Crystal	Space group	System	Theory	Remark	Result
ordered Ga0.875Al0.125P	F-43m	electrons in the conduction band	r²SCAN+SOC	-	300 K Seebeck coefficient when doped to 1e+18 carriers per cubic centimeter -522 uV/K; 300 K Seebeck coefficient when doped to 1e+19 carriers per cubic centimeter -325 uV/K; 300 K Seebeck coefficient when doped to 1e+20 carriers per cubic centimeter -141 uV/K; 300 K Seebeck coefficient when doped to 1e+21 carriers per cubic centimeter -49 uV/K
double perovskite NbAlSr2O6	-	electrons in the conduction band	r²SCAN+SOC	-	300 K Seebeck coefficient when doped to 1e+18 carriers per cubic centimeter -626 uV/K; 300 K Seebeck coefficient when doped to 1e+19 carriers per cubic centimeter -429 uV/K; 300 K Seebeck coefficient when doped to 1e+20 carriers per cubic centimeter -242 uV/K; 300 K Seebeck coefficient when doped to 1e+21 carriers per cubic centimeter -105 uV/K
Cs2HgSe2	Pbam	electrons	HSE06+SOC	-	300 K Seebeck coefficient when doped to 1e+18 carriers per cubic centimeter -408 uV/K; 300 K Seebeck coefficient when doped to 1e+19 carriers per cubic centimeter -218 uV/K; 300 K Seebeck coefficient when doped to 1e+20 carriers per cubic centimeter -75 uV/K; 300 K Seebeck coefficient when doped to 1e+21 carriers per cubic centimeter -44 uV/K
BaNiO3-type TiBaS3	-	electrons in the conduction band	HSE06+SOC	-	300 K Seebeck coefficient when doped to 1e+18 carriers per cubic centimeter -252 uV/K; 300 K Seebeck coefficient when doped to 1e+19 carriers per cubic centimeter -124 uV/K; 300 K Seebeck coefficient when doped to 1e+20 carriers per cubic centimeter -51 uV/K
Sr8PtSi2O14	C2	electrons	r²SCAN+SOC	-	300 K Seebeck coefficient when doped to 1e+18 carriers per cubic centimeter -707 uV/K; 300 K Seebeck coefficient when doped to 1e+19 carriers per cubic centimeter -508 uV/K; 300 K Seebeck coefficient when doped to 1e+20 carriers per cubic centimeter -310 uV/K; 300 K Seebeck coefficient when doped to 1e+21 carriers per cubic centimeter -103 uV/K
V2ZrCaO8	I-4m2	p-type conduction	HSE06+SOC	-	300 K Seebeck coefficient when doped to 1e+18 carriers per cubic centimeter 715 uV/K; 300 K Seebeck coefficient when doped to 1e+19 carriers per cubic centimeter 517 uV/K; 300 K Seebeck coefficient when doped to 1e+20 carriers per cubic centimeter 319 uV/K; 300 K Seebeck coefficient when doped to 1e+21 carriers per cubic centimeter 135 uV/K
Li4UO5	I4/m	electrons	HSE06+SOC	The electrons are so heavy that they may hop rather than move in bands, which the calculation assumes	300 K Seebeck coefficient when doped to 1e+18 carriers per cubic centimeter -834 uV/K; 300 K Seebeck coefficient when doped to 1e+19 carriers per cubic centimeter -635 uV/K; 300 K Seebeck coefficient when doped to 1e+20 carriers per cubic centimeter -437 uV/K; 300 K Seebeck coefficient when doped to 1e+21 carriers per cubic centimeter -235 uV/K
WO3	Cmcm	p-type conduction	r²SCAN+SOC	-	300 K Seebeck coefficient when doped to 1e+18 carriers per cubic centimeter 726 uV/K; 300 K Seebeck coefficient when doped to 1e+19 carriers per cubic centimeter 528 uV/K; 300 K Seebeck coefficient when doped to 1e+20 carriers per cubic centimeter 330 uV/K; 300 K Seebeck coefficient when doped to 1e+21 carriers per cubic centimeter 135 uV/K
cubic double perovskite TaAlSr2O6	-	p-type conduction	r²SCAN+SOC	-	300 K Seebeck coefficient when doped to 1e+18 carriers per cubic centimeter 712 uV/K; 300 K Seebeck coefficient when doped to 1e+19 carriers per cubic centimeter 514 uV/K; 300 K Seebeck coefficient when doped to 1e+20 carriers per cubic centimeter 319 uV/K; 300 K Seebeck coefficient when doped to 1e+21 carriers per cubic centimeter 145 uV/K
W2Ag2O7	P-1	electrons in the conduction band	r²SCAN+SOC	-	300 K Seebeck coefficient when doped to 1e+18 carriers per cubic centimeter -638 uV/K; 300 K Seebeck coefficient when doped to 1e+19 carriers per cubic centimeter -439 uV/K; 300 K Seebeck coefficient when doped to 1e+20 carriers per cubic centimeter -243 uV/K; 300 K Seebeck coefficient when doped to 1e+21 carriers per cubic centimeter -67 uV/K
GaInZnSe3S	P1	electrons in the conduction band	r²SCAN+SOC	-	300 K Seebeck coefficient when doped to 1e+18 carriers per cubic centimeter -280 uV/K; 300 K Seebeck coefficient when doped to 1e+19 carriers per cubic centimeter -111 uV/K; 300 K Seebeck coefficient when doped to 1e+20 carriers per cubic centimeter -30 uV/K
CoWB	Pnma	p-type conduction	r²SCAN+SOC	The undoped crystal's own electrons and holes change the coefficient by 10 μV/K or more up to 10²¹ per cm³ at 300 K, up to 10²¹ at 600 K and up to 10²¹ at 900 K, and the second set's often at heavier doping and lower temperature too. Those values, of which some even have their sign reversed, hang on the overlap, and on giving electrons and holes the same relaxation time. r2SCAN can close a real gap. HSE06 gives these bands no gap	300 K Seebeck coefficient when doped to 1e+18 carriers per cubic centimeter -5 uV/K; 300 K Seebeck coefficient when doped to 1e+19 carriers per cubic centimeter -5 uV/K; 300 K Seebeck coefficient when doped to 1e+20 carriers per cubic centimeter -5 uV/K; 300 K Seebeck coefficient when doped to 1e+21 carriers per cubic centimeter -2 uV/K